formula & symmetry & theory & remark & unit cell volume [Å³] & number of atoms in the cell \\
\hline
CoNi3Si4 & Pm & GFN1-xTB (tight binding) & doubtful: it relaxed to a cell whose proportions differ from the given one's by over 8% & 106.3 & 8 \\